First-principles data

- SnP$_{2}$O$_{7}$ [P-1]: r2SCAN high-frequency edge of the phonon DOS 1284 cm^-1, highest LO phonon frequency at Γ 1284 cm^-1, phonon band center 525 cm^-1, Debye temperature θ$_{D}$ from the average phonon frequency 1008 K, largest phonon band gap 215 cm^-1, zero-point vibrational energy 97.7 meV/atom
- C4HN7O3 [P21/c]: r2SCAN+rVV10 minimum H–O interatomic distance 0.99 Å, nearest-neighbour spacing d(N–N) 1.13 Å, minimum C–N interatomic distance 1.15 Å, minimum O–N interatomic distance 1.20 Å
- K3LiZr3S8 [R-3m]: r2SCAN + spin-orbit coupling VB spin splitting 0.00 meV, k-linear spin-splitting coefficient of the valence band 0.00 eV Å, CB spin splitting 0.00 meV, SOC-induced spin-splitting parameter α (conduction band) 0.00 eV Å
- Sc$_{2}$Zr$_{2}$O$_{7}$(001) surface [C2/m], terminated by a half-occupied layer of Sc, with 2 O beneath: r2SCAN theoretical surface band gap 4.69 eV
- Na2PtBr4 [I4/mmm]: r2SCAN+rVV10 energy above hull (E$_{hull}$) 77 meV/atom, cohesive energy per atom 3.13 eV atom⁻¹, density 4.83 g/cm^3, spin-orbit-corrected formation energy per atom -1.073 eV atom⁻¹
- Mg$_{4}$Ni(310) surface [I4/m], Mg-terminated, with Mg beneath: r2SCAN electron work function 3.30 eV
- Zr$_{3}$GaO [Cmcm]: anisotropic Eliashberg theory in r2SCAN r2SCAN superconducting critical temperature from the anisotropic Eliashberg equations 1.0 K
- Cs$_{3}$CdBr$_{5}$ [I4/mcm]: r2SCAN+rVV10 in-plane (ab) electron effective mass 0.53 m₀, electron effective mass along the c axis 0.47 m₀
- melt-quenched amorphous As$_{10}$Ge$_{25}$Se$_{65}$: r2SCAN+rVV10 (remark: a learned potential made the glass) density 4.17 g/cm^3
- ZrSe2 on GaSe: HSE06 with r2SCAN's spin-orbit shift theoretical bandgap of GaSe 2.983 eV, theoretical bandgap of ZrSe$_{2}$ 1.075 eV
- SrPdZn$_{2}$Sn [Imm2]: r2SCAN g(E$_{F}$) 0.37 per eV per atom
- Ti$_{2}$CBi [Pmmn]: r2SCAN+rVV10 (remark: metallic, and in good metals electrons carry most of the heat) ratio of bulk modulus to shear modulus 1.81, longitudinal speed of sound 3.98 km s⁻¹, shear wave velocity 2.25 km s⁻¹, Debye velocity 2.50 km s⁻¹, Debye temperature 286 K, minimum lattice thermal conductivity κ$_{min}$ 0.70 W m⁻¹ K⁻¹
- Pb$_{2}$VO$_{2}$F$_{5}$ [P-1]: r2SCAN (remark: without LO-TO splitting) highest Γ-point phonon frequency 930 cm^-1
- rhombohedral NaAsF$_{6}$(01-12) surface [R-3], F-terminated, with 2 F beneath, from the bulk band edges: r2SCAN CBM depth below vacuum 3.77 eV
- La$_{2}$YAu [P4mm]: r2SCAN Bader partial charge averaged over La sites 0.34 e, Bader partial charge averaged over Y sites 1.14 e, Bader partial charge averaged over Au sites -1.83 e
- LiMgAuSn [F-43m]: r2SCAN + spin-orbit coupling (remark: The undoped crystal's own electrons and holes change the coefficient by 10 μV/K or more up to 10²⁰ per cm³ at 300 K, up to 10²¹ at 600 K and up to 10²¹ at 900 K, and the second set's often at heavier doping and lower temperature too. Those values, of which some even have their sign reversed, hang on the overlap, and on giving electrons and holes the same relaxation time. r2SCAN can close a real gap. HSE06 gives these bands no gap) electrical conductivity per relaxation time σ/τ of the undoped material at 300 K 260 ×10¹⁸ per Ω m s, electrical conductivity per relaxation time σ/τ of the undoped material at 600 K 260 ×10¹⁸ per Ω m s, electrical conductivity per relaxation time σ/τ of the undoped material at 900 K 270 ×10¹⁸ per Ω m s